HSE06 hybrid DFT gives La3WO6(BO3) (P6_3, #173) a total magnetic moment per formula unit of 0.00 μB.

r²SCANh predicts that filled skutterudite PrFe4P12 (remark: 4f moments left out) has a total magnetic moment per formula unit of 0.59 μB.

r²SCAN+rVV10 predicts that chalcopyrite magnesium silicon nitride (I-42d, #122) has a total magnetic moment per formula unit of 0.00 μB.

r2SCAN meta-GGA gives MgZr3 (Pm-3m, #221) a total magnetic moment per formula unit of 0.00 μB.

GGA-PBEsol predicts that Mn3Ga2Al (P2/m, #10) (remark: another spin order may be lower) has a total magnetic moment per formula unit of 7.02 μB.

r²SCAN+rVV10 predicts that NiRh2Sb3 (P-6m2, #187) has a total magnetic moment per formula unit of 0.00 μB.

r2SCAN meta-GGA predicts that Ce2MgFe2 (P4/mbm, #127) has a total magnetic moment per formula unit of 1.84 μB.

r²SCAN+U predicts that Ti4F9 (Pm-3m, #221) (remark: the magnetic order is undecided) has a total magnetic moment per formula unit of 7.00 μB.

GGA-PBE predicts that Ti2Mo2CN3 (P3m1, #156) (remark: doubtful; another spin order may be lower) has a total magnetic moment per formula unit of 1.16 μB.

r²SCAN+rVV10 gives Zn(SH)Br (P6_3mc, #186) a total magnetic moment per formula unit of 0.00 μB.

r2SCAN meta-GGA predicts that SrOs2Be2 (I4/mmm, #139) has a total magnetic moment per formula unit of 0.00 μB.

HSE06 hybrid DFT gives Co4HfV3 (Im-3m) (remark: another spin order may be lower) a total magnetic moment per formula unit of 7.40 μB.